When Mn2Pd9In (space group P4/mmm) is calculated with r2SCAN meta-GGA, the number of 5p electrons per indium atom in filled states is 1.9 and the occupied In 5p band center relative to the Fermi level is -3.70 eV.

We ran r2SCAN meta-GGA on YbPS4 (space group I41/acd) and found that its number of 5d electrons per ytterbium atom in filled states is 1.8, its number of 4f electrons per ytterbium atom in filled states is 13.4, its occupied Yb 4f band center relative to the valence band maximum is -1.36 eV, its number of 3p electrons per phosphorus atom in filled states is 2.8, its number of 3p electrons per sulfur atom in filled states is 4.5 and its occupied S 3p band center relative to the valence band maximum is -2.25 eV.

When monoclinic CuMnV$_{4}$O$_{12}$ (space group C2, No. 5) is calculated with r2SCAN+U, the number of 3d electrons per copper atom in filled states is 9.1, the occupied Cu 3d band center relative to the valence band maximum is -2.80 eV, the number of 3d electrons per manganese atom in filled states is 5.1, the occupied Mn 3d band center relative to the valence band maximum is -2.72 eV, the number of 3d electrons per vanadium atom in filled states is 2.9 and the occupied V 3d band center relative to the valence band maximum is -4.77 eV.

When tetragonal ordered Mg$_{0.5}$Hg$_{0.5}$Te (space group P$\bar{4}$m2, No. 115) is calculated with r2SCAN+rVV10, the number of 5d electrons per mercury atom in filled states is 10, the occupied Hg 5d band center relative to the valence band maximum is -6.54 eV, the number of 5s electrons per tellurium atom in filled states is 1.9, the occupied Te 5s band center relative to the valence band maximum is -10.75 eV, the number of 5p electrons per tellurium atom in filled states is 5.1 and the occupied Te 5p band center relative to the valence band maximum is -1.90 eV.

We ran r2SCAN meta-GGA on tetragonal MoRh$_{2}$Zn (space group P4/mmm, No. 123) and found that its number of 4d electrons per molybdenum atom in filled states is 5.1, its occupied Mo 4d band center relative to the Fermi level is -2.80 eV, its number of 4d electrons per rhodium atom in filled states is 8.4, its occupied Rh 4d band center relative to the Fermi level is -2.74 eV, its number of 3d electrons per zinc atom in filled states is 10 and its occupied Zn 3d band center relative to the Fermi level is -7.05 eV.

When cubic Sc$_{6}$In$_{2}$C (space group Fm$\bar{3}$m, No. 225) is calculated with r2SCAN meta-GGA, the number of 2p electrons per carbon atom in filled states is 3.5 and the occupied C 2p band center relative to the Fermi level is -3.20 eV.

When orthorhombic LaIr$_{2}$Al$_{10}$ (space group Cmcm, No. 63) is calculated with r2SCAN meta-GGA, the number of 5d electrons per lanthanum atom in filled states is 2.6, the occupied La 5d band center relative to the Fermi level is -3.14 eV, the number of 4f electrons per lanthanum atom in filled states is 0.2, the occupied La 4f band center relative to the Fermi level is -2.03 eV, the number of 5d electrons per iridium atom in filled states is 8.2 and the occupied Ir 5d band center relative to the Fermi level is -4.04 eV.

We ran r2SCAN meta-GGA on orthorhombic YTaCo$_{2}$Sb$_{2}$ (space group Pmn2$_{1}$, No. 31) and found that its number of 5s electrons per antimony atom in filled states is 1.5, its occupied Sb 5s band center relative to the valence band maximum is -9.97 eV, its number of 5p electrons per antimony atom in filled states is 3.6 and its occupied Sb 5p band center relative to the valence band maximum is -3.41 eV.